Computed values

At the r2SCAN+rVV10 level, Ba2CaPd3Sb4 in P-4m2 shows a colour CIELAB (L*) of 63, a colour CIELAB (a*) of 3, a colour CIELAB (b*) of -3 and a colour CIELAB (C*) of 4.
At the r2SCAN level, AsHPd2Sr in Cmcm, no. 63 shows a reflectance (450 nm) of 33 %, a reflectance (550 nm) of 31 %, a reflectance (633 nm) of 34 % and a reflectance (650 nm) of 34 %.
According to HSE06, BrIO2Sc2 in C2/m, no. 12 has a computed least direct gap of 4.02 eV, a computed band gap with spin-orbit coupling of 3.58 eV and a computed least direct gap with spin-orbit coupling of 3.86 eV.
At the r2SCAN+rVV10 level, C16H10CoN12 in C2/m, no. 12 shows an energy above hull of 283 meV/atom, a cohesive energy of 5.23 eV/atom and a density of 1.64 g/cm³.
According to r2SCAN+rVV10, TlYGeCl6 in P312 has a bulk over shear modulus of 3.97, a longitudinal sound speed of 2.73 km/s, a transverse sound speed of 1.19 km/s, a mean sound speed of 1.34 km/s, a Debye temperature of 128 K and a minimum lattice thermal conductivity of 0.29 W/(m K).
According to r2SCAN+rVV10, the ScB12(100) (Fm-3m)/TaON(100) (P2_1/c) interface (remark: this method failed a lab check: work of separation) has a work of separation of 2.20 J/m².
According to r2SCAN+rVV10, a neutral tellurium antisite on the bismuth site (site 1 of 3) in Bi3Ge2SbTe8 in P1, no. 1 (vs. pure elements, 28 atoms/cell) has a formation energy of 1.38 eV.
At the phonons alone in r2SCAN, at 300 K level, Cu2GaZn2 in P3m1, no. 156 (spin-orbit: if heavy) shows a phonon-limited resistivity at 300 K of 6.03 μΩ cm and a mean free path of electrons at 300 K in r2SCAN, with any correction for spin-orbit coupling of 18.5 nm.
According to HSE06, F6NiPu in R-3, no. 148 has a computed band gap of 3.57 eV.
At the r2SCAN+rVV10 level, LaMg3Sb3 in R-3, no. 148 (temperature: 600 K) shows a lattice thermal conductivity (a) of 1.6 W/(m K), a lattice thermal conductivity (b) of 1.6 W/(m K) and a lattice thermal conductivity (c) of 1.9 W/(m K).
According to r2SCAN+rVV10, the (110) surface of Tl3NbSe4 in I-43m (ending in half a plane of Tl over Se) has a tensile surface stress averaged over directions of 0.1 N/m.
At the r2SCAN+U level, BiMnO5P in P-1, no. 2 (temperature: 600 K) shows a lattice thermal conductivity (a) of 1.7 W/(m K), a lattice thermal conductivity (b) of 1.4 W/(m K) and a lattice thermal conductivity (c) of 1.7 W/(m K).
At the r2SCAN+U+rVV10 level, FI2InV in P4/mmm, no. 123 shows a sizes of spin moments (with spin-orbit coupling, V) of 2.19 μB.
At the r2SCAN level, Ge5P2Zn in P-4m2, no. 115 shows a volume of 21.4 Å³/atom.
At the r2SCAN+U level, CrO4Sb in I-4m2, no. 119 shows an electrons per atom (filled shells, O 2p) of 5.0 and a band centre from the valence band top (filled shells, O 2p) of -3.98 eV.
At the r2SCAN level, AgCu5F12 in P-1, no. 2 shows a net magnetic moment of 0.00 μB/atom.
At the r2SCAN+U+rVV10 level, Br8RbTi2 in P-1, no. 2 shows a mean Bader basin volume (Rb) of 31.0 Å³, a mean Bader basin volume (Ti) of 11.1 Å³ and a mean Bader basin volume (Br) of 40.0 Å³.
At the r2SCAN with spin–orbit coupling level, Co8Ga3Mn4Si in R-3m, no. 166 shows a spin magnetisation of 1.15 T.
At the r2SCAN+rVV10 level, Ca2ScHfSb4 in P2/m shows a field gradient Vzz (Sc) of -0.65 ×10²¹ V/m², a field gradient's asymmetry (Sc) of 0.65, a quadrupole coupling size (Sc) of 3.48 MHz, a highest NQR line (Sc) of 0.713 MHz, a field gradient Vzz (Hf) of -3.63 ×10²¹ V/m² and a field gradient's asymmetry (Hf) of 0.94.
According to r2SCAN+U, CoFeLa2O6 in Fm-3m, no. 225 has a Neel temperature of 57 K, a mean field temperature of 94 K, a Curie Weiss temperature of 44 K, a magnon bandwidth of 13 meV, a fastest magnon speed of 3.9 km/s and a slowest magnon speed of 1.7 km/s.
At the r2SCAN level, gamma-Ca2GeO4 (temperature: 300 K) shows a median free path (heat carriers) of 48 nm, a median speed (heat carriers) of 3.3 km/s and a median lifetime (heat carriers) of 12 ps.
According to HSE06, Mo2NaO12P3 in C2, no. 5 has a sizes of the largest moments within atomic spheres (Mo) of 1.09 μB.
According to r2SCAN with spin–orbit coupling, Ni14TiW in P4/mmm, no. 123 has an orbital moments (spins along c, W) of 0.004 μB and an orbital moments (spins along a, W) of -0.002 μB.
According to r2SCANh, MgZrO3 in R-3 has a volume of 11.5 Å³/atom.